{"formula": "Hf2GeO6", "sg": "Immm, no. 71", "xc": "PBEsol", "unit cell volume (Z = 2) [Å³]": 182.1}